## hexagonal LaMg2ZnP3 (P6_3/mmc), (0001) slab, a half-occupied layer of ZnP termination above Mg
r2SCAN results
E_surf: 1.09 J/m^2

## NiZr2Te4 (P-3m1)
r2SCAN+rVV10 results
exfoliation energy (E_exf): 24.3 meV/Å²
exfoliation energy excluding the vdW contribution: 6.13 meV/Å²